isotropic Eliashberg theory in r2SCAN gives fluorite-type niobium dihydride (spin-orbit: if heavy) a superconducting transition temperature from isotropic Eliashberg theory of 1.0 K.